Simulation summary

| Formula | Symmetry | Case | Functional | Lowest q = 0 optical phonon frequency ν$_{opt}$ (minus sign if imaginary) [cm⁻¹] |
|---|---|---|---|---|
| CrW$_2$ | No. 12 | fixed VW$_2$ cell | PET-OMat-S (machine-learned potential) | 117.5 |